Computed values

Crystal & Space group & Functional & Remark & Result \\
\hline
TaSiCl₈ & C2/m, No. 12 & r2SCAN+rVV10 & - & unit-cell volume (40 atoms) 1080 Å³; volume per atom 26.99 Å³ \\
Ba₂MnTeO₆ & Fm-3m, No. 225 & HSE06 hybrid DFT & not the ground state & unit-cell volume 555.3 Å³; number of atoms in the cell 40; volume per atom 13.88 Å³ \\
lead zirconate & P2₁/m, No. 11 & HSE06 hybrid DFT & - & unit-cell volume (10 atoms) 139.5 Å³ \\
hcp erbium & - & OFR2 & - & unit-cell volume (2 atoms) 59.98 Å³; volume per atom 29.99 Å³ \\
Na₆ZnO₄ & P6₃mc, No. 186 & r2SCAN meta-GGA & - & unit-cell volume 285.1 Å³; number of atoms in the cell 22; volume per atom 12.96 Å³ \\
Zr12In2BiPb & Fm-3 & r2SCAN meta-GGA & - & unit-cell volume 1457 Å³; number of atoms in the cell 64 \\
Ca₂PI & R-3m, No. 166 & r2SCAN meta-GGA & - & unit-cell volume (hexagonal axes) 358.1 Å³; number of atoms in the cell 12; volume per atom 29.84 Å³ \\
NbAl₂ & P6/mmm, No. 191 & HSE06 hybrid DFT & - & unit-cell volume 48.32 Å³; number of formula units Z 1 \\
Pt₃Ni₃GeSi₅ & Pm, No. 6 & DFT (PBEsol) & - & unit-cell volume 157.8 Å³; number of formula units Z 1 \\
Na₄BaAs₂ & R-3m, No. 166 & PET-OMat-S+D3(BJ) (machine-learned potential) & - & unit-cell volume (hexagonal axes, 21 atoms) 547.9 Å³ \\
In₄AsN₃ & P-43m, No. 215 & SCAN & - & unit-cell volume (8 atoms) 146.0 Å³; volume per atom 18.25 Å³ \\
yttrium heptatantalate & P-6c2, No. 188 & r2SCAN meta-GGA & - & unit-cell volume 664.9 Å³; number of atoms in the cell 54 \\